First-principles data

Compound	Symmetry	Functional	Remark	K/μ	Compressional wave velocity [km/s]	Shear wave velocity [km/s]	Debye-averaged speed of sound [km/s]	Debye characteristic temperature [K]	Lower limit of lattice thermal conductivity [W m⁻¹ K⁻¹]	measured
BaSnGe	P3m1	r2SCAN	-	1.59	3.67	2.15	2.38	223	0.44	-
Sc7Ni2Te2	#44	r2SCAN	metallic, and in good metals electrons carry most of the heat	1.96	5.20	2.86	3.19	341	0.78	-
Ru2Ge3	Pbcn	r2SCAN	-	1.77	5.94	3.38	3.75	451	1.2	Debye temperature 435 K (room-temperature modification, 1.5 to 5 K, calorimetric, heat capacity)
MgCoFe4O8	#160	r2SCAN+U	-	2.39	7.65	3.97	4.44	601	1.8	-
Sc5SeS4	Immm	r2SCAN	metallic, and in good metals electrons carry most of the heat	1.81	6.71	3.78	4.21	476	1.1	-
filled skutterudite SrRu4P12	-	r2SCAN	metallic, and in good metals electrons carry most of the heat	1.64	7.46	4.32	4.80	572	1.4	-
Sr2Zn7In	P-4m2	r2SCAN	metallic, and in good metals electrons carry most of the heat	2.09	3.88	2.10	2.34	253	0.59	-
tetragonal BiOI	#129	r2SCAN+rVV10	-	1.63	2.89	1.68	1.86	191	0.41	Debye temperature 146 K (matlockite (PbFCl type), single crystal)
Ca2AgAu3Zn4	#115	r2SCAN	metallic, and in good metals electrons carry most of the heat	4.93	3.35	1.34	1.52	167	0.46	-
C15b PrMgNi4	-	r2SCAN	metallic, and in good metals electrons carry most of the heat	2.35	5.06	2.64	2.95	359	0.96	-
MgSn(CO3)2	R-3	r2SCAN	-	2.44	6.10	3.14	3.52	465	1.4	-
NdPdBi	#216	r2SCAN+rVV10	-	2.06	3.79	2.06	2.30	231	0.50	-
LaYNi2Ga2	#164	r2SCAN	metallic, and in good metals electrons carry most of the heat	5.25	3.95	1.54	1.75	192	0.53	-
ZnZr4S8	#166	r2SCAN	metallic, and in good metals electrons carry most of the heat	1.78	4.46	2.53	2.81	300	0.68	-
ordered Mg0.2Zn0.8	#63	r2SCAN	metallic, and in good metals electrons carry most of the heat	2.53	4.23	2.15	2.41	287	0.76	-
Ba2PdSi	#160	r2SCAN+rVV10	metallic, and in good metals electrons carry most of the heat	3.04	2.40	1.15	1.29	115	0.23	-
Ca2P2S6	R-3	r2SCAN+rVV10	-	1.66	4.34	2.51	2.79	289	0.63	-
C10H5Cl2NO2	#2	r2SCAN+rVV10	-	2.15	3.51	1.88	2.10	281	0.82	-
C7H4OCl2	#4	r2SCAN+rVV10	-	3.00	3.29	1.58	1.78	231	0.68	-
La4Ir3	#12	r2SCAN	metallic, and in good metals electrons carry most of the heat	3.23	3.09	1.45	1.63	158	0.35	-
Mg2Ga3Al3	Pmmm	r2SCAN	metallic, and in good metals electrons carry most of the heat	2.54	4.92	2.50	2.80	322	0.82	-
YSc3Fe	#221	r2SCAN	metallic, and in good metals electrons carry most of the heat	1.92	4.88	2.70	3.01	310	0.69	-
BaMo(AsO4)2	P-3	r2SCAN+U	-	1.76	4.18	2.38	2.64	322	0.83	-
Fe2CrO4	#76	r2SCAN+U	-	2.75	7.56	3.74	4.20	569	1.7	-
GaCrSe3	Cmc21	r2SCAN+rVV10	-	1.85	3.64	2.04	2.27	240	0.54	-
Mn2Pd8As	P4/mmm	r2SCAN	metallic, and in good metals electrons carry most of the heat	2.69	4.83	2.41	2.70	324	0.87	-
Ag3BiTe4	#31	r2SCAN+rVV10	metallic, and in good metals electrons carry most of the heat	6.44	2.74	0.98	1.12	103	0.25	-
K3TaTeSe3	#160	r2SCAN+rVV10	-	2.26	2.66	1.40	1.57	145	0.29	-
MgTiAuZn	F-43m	r2SCAN	metallic, and in good metals electrons carry most of the heat	2.56	4.50	2.28	2.55	299	0.78	-
Mg8SnBi2	#12	r2SCAN	metallic, and in good metals electrons carry most of the heat	2.44	3.68	1.90	2.12	219	0.50	-
Na6MnO4	P63mc	r2SCAN+U	-	2.23	5.68	3.01	3.36	421	1.1	-
Ca2Pt2Al	C2/c	r2SCAN	metallic, and in good metals electrons carry most of the heat	2.16	4.18	2.24	2.50	269	0.63	-